Computed values

When CuInO3 (R3m) is calculated with r²SCAN, the copper 3d density of states at the Fermi energy per eV per copper atom is 0.70, the indium 5s density of states at the Fermi energy per eV per indium atom is 0.017, the indium 5p density of states at the Fermi energy per eV per indium atom is 0.011 and the oxygen 2p density of states at the Fermi energy per eV per oxygen atom is 0.29.

When Ca6AlSnO2 (Fm-3m) (+3% biaxial strain in the (001) plane) is calculated with r²SCAN, the electronic density of states near the Fermi level (within about 0.2 eV) is 0.393 states/eV per atom, the strain-induced change in total energy is 8.114 meV per atom and the average of the two in-plane principal stresses (tension taken as positive) is 1.992 GPa.

When Pd4Cu3As (I4/mmm) is calculated with r²SCAN, the unscreened Drude plasma energy is 5.15 eV, the smallest eigenvalue of the unscreened plasma frequency tensor is 4.53 eV, the plasmonic quality factor −ε1/ε2 at 633 nm is 0.36, the percentage of solar radiation absorbed by an opaque slab is 37 %, the luminous transmittance of a 10 nm thick film is 25 % and the spectral extent of optical hyperbolicity is 0.00 eV.

When NdB3O6 (C2/c) is measured, the refractive index is 1.725 (at 589 nm, least principal value). We ran r2SCAN shifted to the HSE06 gap on alpha-neodymium metaborate and found that its RI (long-wavelength limit) is 1.73, its electronic part of the relative permittivity (εel) is 3.01, its index of refraction at 589 nm is 1.75, its Δn (long-wavelength limit) is 0.074, its birefringence (λ = 589 nm) is 0.077 and its Abbe's number is 70.

We ran r2SCAN+rVV10 on FrGdTe4 (P4/nbm) and found that its average gadolinium spin moment with its induced spin polarisation included is 7 μB.

When the (001) surface of WCoP (Pnma) (ending in W over P) is calculated with r²SCAN, the outward displacement of the outermost W atoms relative to the slab centre is -0.24 angstrom.

When CoO4Sr2 (Cmce) is calculated with r2SCAN+U, the me* along b is 3.4 mₑ and the effective mass of electrons along the crystallographic c axis is 3.5 mₑ.

We ran r²SCAN on DyOF (R-3m) and found that its static dielectric constant is 12.3.

When Zr5NCl3 (P-3m1) is calculated with r²SCAN, the Drude plasma frequency for E ∥ a is 2.02 eV, the unscreened plasma frequency along b is 2.02 eV and the c-axis plasma energy ħω_p is 0.01 eV.

We ran r²SCAN on Ag3In8Ga (C2) and found that its hyperbolic bandwidth is 0.00 eV, its chroma C* is 1, its CIE L* is 92, its a* (CIE 1976 L*a*b*) is 0.00, its yellowness (b*) is 1 and its minimum ħω_p over polarizations is 3.80 eV.

We ran r²SCAN on YMgInS4 (Imma) (at 300 K) and found that its lattice contribution to the thermal conductivity along a within one grain of size 100 nm is 3.2 W m⁻¹ K⁻¹, its single-grain lattice thermal conductivity κl (b axis, 100 nm grain) is 3.5 W m⁻¹ K⁻¹ and its grain-interior phonon thermal conductivity parallel to c at 100 nm grain size is 2.7 W m⁻¹ K⁻¹.

We ran r2SCAN+rVV10 on C18H10N4O4Zn (P-1) and found that its in-plane conduction-band effective mass is 3.5 mₑ, its electron density-of-states effective mass is 6.1 mₑ, its NC (300 K) is 3.8e+20 cm⁻³, its energy of the next conduction band above the lowest one is 0.05 eV, its density of states effective mass of holes is 12 mₑ and its effective density of states for holes at T = 300 K is 1.1e+21 cm⁻³.

We ran HSE06 with spin–orbit coupling on holes in barium metatantalate (Pbam) and found that its S at carrier concentration 1e+18 cm⁻³ and T = 900 K is 799 μV/K, its S at carrier concentration 1e+19 cm⁻³ and T = 900 K is 601 μV/K, its S at carrier concentration 1e+20 cm⁻³ and T = 900 K is 403 μV/K and its S at carrier concentration 1e+21 cm⁻³ and T = 900 K is 210 μV/K.

We ran r²SCAN on the (110) surface plane of AgAlSSe (Cc) (outermost layer S, subsurface Al, from the bulk band edges) and found that its E_vac − E_VBM is 6.23 eV.

We ran PBEsol on BeTe4Zn3 (I-42m) and found that its V/N is 26.3 A^3/atom.

We ran r²SCAN on AlRu2Si (P4/mmm) and found that its product of resistivity and electron mean free path along the least favourable axis is 10.4 ×10⁻¹⁶ Ω m².

When lithium orthoniobate (C2/m) is calculated with rMGGAC, the computed band-gap energy is 3.13 eV.

We ran r2SCAN+rVV10 with HSE06 band edges on the hydrogen interstitial in ScSe3Si (R-3) (optimal growth conditions for forming the defect) and found that its defect formation energy at the valence band maximum (q = +1) is 0.36 eV, its defect formation energy at the valence band maximum (q = 0) is 1.96 eV and its defect formation energy at the valence band maximum (q = -1) is 2.88 eV.

When Cr2OSe4Si (P3m1) is calculated with r2SCAN+rVV10, the V/N is 21.2 A^3/atom.

We ran PBE0 on C3Tc2Zr2 (C2/m) and found that its net spin moment is 0.00 μ_B/atom.

When AuC3NH5Cl (P21/m) is calculated with r2SCAN+rVV10, the E above hull is 301 meV per atom, the crystal binding energy relative to isolated atoms is 4.18 eV per atom, the density is 3.67 g/cc and the energy of formation including the spin-orbit interaction is -0.111 eV per atom.

When ScAuGe (P63mc) is calculated with r2SCAN with spin–orbit coupling (remark: The undoped crystal's own electrons and holes change the coefficient by 10 μV/K or more up to 10²⁰ per cm³ at 300 K, up to 10²⁰ at 600 K and up to 10²⁰ at 900 K, and the second set's often at heavier doping and lower temperature too. Those values, of which some even have their sign reversed, hang on the overlap, and on giving electrons and holes the same relaxation time. r2SCAN can close a real gap. HSE06 gives these bands no gap), the intrinsic carrier conc. (T = 300 K) is 2e+20 cm⁻³, the intrinsic carrier conc. (T = 600 K) is 2.8e+20 cm⁻³ and the intrinsic carrier conc. (T = 900 K) is 3.9e+20 cm⁻³.

We ran r2SCAN+U on F9Na3NiZn2 (P-3m1) and found that its spacing between the uppermost valence band and the next one of like spin is 0.21 eV.

We ran r²SCAN on the (110) surface of ScZrRh2 (Fm-3m) (9.1 Å film) and found that its specific surface energy is 1.52 J/m^2.

When Sc4Ru3Sn (R-3m) is calculated with r²SCAN, the free-carrier plasma frequency is 3.78 eV, the r.m.s. Fermi speed is 4.68 ×10⁵ m/s, the electrical resistivity times electron MFP is 16.9 ×10⁻¹⁶ Ω m², the ωp,min is 3.57 eV, the maximum plasma frequency is 3.87 eV and the ρ0λ along the best axis is 16.1 ×10⁻¹⁶ Ω m².

We ran r²SCAN on MgCuGaSe3 (Cm) and found that its V/N is 23.3 A^3/atom.

We ran r²SCAN on FeSi2 (Fm-3m) (+2.4% biaxial strain in the (001) plane) and found that its lowest zone-center optical phonon frequency (negative if imaginary) is 284.0 cm-1.

When the (110) surface plane of CPSc3 (Cmcm) (6.6-Å-thick slab) is calculated with AM05, the workfunction is 2.36 eV.

Measurements on V3Ge (Pm-3n) find a C44 of 70.66 GPa (A15, single crystal, 77 K). When A15 V3Ge (Pm-3n) is calculated with RPBE, the elastic constant C33 is 240 GPa, the elastic constant C44 is 48.0 GPa and the elastic constant C66 is 48.0 GPa.

We ran HSE06 on BiO6PPb (P312) (constrained to the BaBiPO6 lattice) and found that its computed band-gap energy is 2.49 eV.

We ran PBEsol on BiSbO3 (Pna21) (+3% uniaxial strain along [100], other dimensions held) and found that its lowest zone-center optical phonon frequency (negative if imaginary) is 32.09 cm-1, its relative permittivity εr (electronic contribution, averaged over directions) is 5.588 and its orientationally averaged refractive index in the long-wavelength limit is 2.364.

When conduction-band electrons in ordered Mg0.5Hg0.5Te (Pmn21) is calculated with r2SCAN with spin–orbit coupling, the S at carrier concentration 1e+18 cm⁻³ and T = 900 K is -367 μV/K, the S at carrier concentration 1e+19 cm⁻³ and T = 900 K is -192 μV/K and the S at carrier concentration 1e+20 cm⁻³ and T = 900 K is -84 μV/K.